Calculated properties

crystal & symmetry & method & calculated smallest valence-to-conduction band gap at the same k-point [eV] \\
\hline
In2O5Pb2 & P4/mmm & DD-PBE0+SOC & 1.606 \\